First-principles data

With r2SCAN, we obtain for Pd5InSe (P4/mmm) a plasma energy of 3.4 eV, a root mean square Fermi speed of 0.38 ×10⁶ m/s, a states of both spins at Fermi level of 0.52 per eV per atom, an electron phonon coupling lambda of 0.35, a transport electron phonon coupling of 0.35 and a phonon energy below which half of the transport coupling lies of 13 meV.